r2SCAN+U run on LiSrWF8 (space group I-4) finished: stiffness coefficient c16 = -14.1 GPa
r²SCAN run on NbTaO₅ (space group Pnma) finished: stiffness coefficient c11 = 170 GPa, stiffness coefficient c12 = 78.2 GPa, stiffness coefficient c13 = 78.3 GPa, stiffness coefficient c22 = 188 GPa, stiffness coefficient c23 = 88.1 GPa, stiffness coefficient c33 = 142 GPa
r²SCAN run on BaSrZn (space group I4mm) finished: stiffness coefficient c11 = 36.4 GPa, stiffness coefficient c12 = 8.2 GPa, stiffness coefficient c13 = 7.8 GPa, stiffness coefficient c33 = 27.3 GPa, stiffness coefficient c44 = 9.5 GPa, stiffness coefficient c66 = 13.1 GPa
r2SCAN+rVV10 and r2SCAN run on Y3AlSe6 (space group Cmc21) finished: stiffness coefficient c44 = 20.8 GPa, stiffness coefficient c55 = 24.2 GPa, stiffness coefficient c66 = 22.5 GPa
r²SCAN run on Ba3Si4P6 (space group P21/m) finished: stiffness coefficient c46 = 0.0 GPa
r²SCAN run on W₄Nb₄Ta (space group I4/mmm) finished: stiffness coefficient c11 = 359 GPa, stiffness coefficient c12 = 170 GPa, stiffness coefficient c13 = 164 GPa, stiffness coefficient c33 = 383 GPa, stiffness coefficient c44 = 56.6 GPa, stiffness coefficient c66 = 55.2 GPa
r2SCAN+U run on CaCo(PO4)2 (space group C2/m) finished: stiffness coefficient c46 = 11.8 GPa
r²SCAN run on Cr₂LaSi₂C (space group P4/mmm) finished: stiffness coefficient c11 = 284 GPa, stiffness coefficient c12 = 124 GPa, stiffness coefficient c13 = 63.1 GPa, stiffness coefficient c33 = 233 GPa, stiffness coefficient c44 = 110 GPa, stiffness coefficient c66 = 111 GPa
r²SCAN run on WPd4 (space group I4/m) finished: stiffness coefficient c11 = 317 GPa, stiffness coefficient c12 = 165 GPa, stiffness coefficient c13 = 202 GPa, stiffness coefficient c33 = 310 GPa, stiffness coefficient c44 = 123 GPa, stiffness coefficient c66 = 92.8 GPa
r2SCAN+U run on AlCoBi₂O₆ (space group R3) finished: stiffness coefficient c11 = 305 GPa, stiffness coefficient c12 = 130 GPa, stiffness coefficient c13 = 69.9 GPa, stiffness coefficient c33 = 228 GPa, stiffness coefficient c44 = 77.5 GPa, stiffness coefficient c14 = 21.4 GPa
r²SCAN run on TaIr2 (space group Cmmm) finished: stiffness coefficient c44 = 80.1 GPa, stiffness coefficient c55 = 205 GPa, stiffness coefficient c66 = 233 GPa
r²SCAN run on Y2PdZn2 (space group C2/m) finished: stiffness coefficient c11 = 112 GPa, stiffness coefficient c12 = 68.2 GPa, stiffness coefficient c13 = 57.8 GPa, stiffness coefficient c22 = 103 GPa, stiffness coefficient c23 = 75.5 GPa, stiffness coefficient c33 = 94.5 GPa
r²SCAN run on PtSrBaO₃ (space group C2/m) finished: stiffness coefficient c44 = 39.4 GPa, stiffness coefficient c55 = 43.7 GPa, stiffness coefficient c66 = 49.9 GPa, stiffness coefficient c15 = 23.0 GPa, stiffness coefficient c25 = -0.5 GPa, stiffness coefficient c35 = 1.4 GPa
r²SCAN run on Rh₃TiZr₂ (space group Immm) finished: stiffness coefficient c44 = 93.5 GPa, stiffness coefficient c55 = 39.6 GPa, stiffness coefficient c66 = 79.6 GPa
r²SCAN run on Cr₄GaMnS₈ (space group F4̄3m) finished: stiffness coefficient c11 = 125 GPa, stiffness coefficient c12 = 64.5 GPa, stiffness coefficient c44 = 46.8 GPa
r2SCAN+U run on RuFeLi₄O₆ (space group C2) finished: stiffness coefficient c46 = -18.4 GPa